DFT results

sodium arsenide (Na3As) (space group P63/mmc), Na vacancy defect, 4f position, fractional coordinates 1/3, 2/3, 0.58, growth conditions that best promote this defect | r2SCAN with HSE06 band edges (remark: further charges may be stable) | formation energy at the VBM for charge state 0 0.90 eV | formation energy at the VBM for charge state -1 1.08 eV
DyRbS2 (space group R-3m), N at the S position, at the allowed chemical potentials that minimize its formation energy | r2SCAN+rVV10 with HSE06 band edges | formation energy at the VBM for charge state +3 1.48 eV | formation energy at the VBM for charge state +2 0.90 eV | formation energy at the VBM for charge state 0 2.38 eV | formation energy at the VBM for charge state -1 3.21 eV